DFT results

Compound & Symmetry & Method & Remark & Result \\
\hline
La6AuIn2 & P-62m & MACE-MPA-0 (machine-learned potential) & - & unit cell volume 289.1 Å³; number of formula units Z 1 \\
Li2ZnCl2Br2 & Cmmm & r2SCAN & - & unit cell volume (14 atoms) 293.5 Å³ \\
Sc2Mg & P63/mmc & PET-MAD-S 1.6 (machine-learned potential) & - & unit cell volume (Z = 2) 147.3 Å³ \\
AuLi2 & Immm & MS-PBEl & - & unit cell volume (6 atoms) 90.43 Å³ \\
stishovite (silicon dioxide) & P42/mnm & PET-OMat-S+D3(BJ) (machine-learned potential) & - & unit cell volume (Z = 2) 47.41 Å³; volume per atom 7.902 Å³ \\
K2Li4AsSb & Pmm2 & HISS & - & unit cell volume 203.6 Å³; number of atoms in the cell 8 \\
rhombohedral antimony triselenide & R-3m & revPBE+D3 & - & unit cell volume (hexagonal axes, 15 atoms) 422.4 Å³; volume per atom 28.16 Å³ \\
TaPtCu & Ama2 & r2SCAN & - & unit cell volume (Z = 4) 178.3 Å³ \\
YRh2SnSi & P4/nmm & r2SCAN & - & unit cell volume 182.9 Å³; number of atoms in the cell 10; volume per atom 18.29 Å³ \\
Ag3VO4 & P-43n & r2SCAN & - & unit cell volume 227.2 Å³; number of formula units Z 2 \\
NbCoAg & P63/mmc & HSE06 & doubtful & unit cell volume (Z = 2) 94.61 Å³ \\
Ga4As3Sb & Cm & PBEsol & - & unit cell volume 389.9 Å³; number of formula units Z 2; volume per atom 24.37 Å³ \\
Sc7Co8Sn7 & R3 & r2SCAN & - & unit cell volume (hexagonal axes) 1256 Å³; number of atoms in the cell 66 \\
Ru3RhAl8 & Immm & PBEsol & doubtful: it relaxed to a cell whose proportions differ from the given one's by over 8% & unit cell volume 329.8 Å³; number of atoms in the cell 24 \\
YCo4B & P6/mmm & r2SCAN & - & unit cell volume 147.7 Å³; number of atoms in the cell 12 \\
Pd8Zn2As & Immm & r2SCAN & - & unit cell volume (Z = 2) 332.2 Å³ \\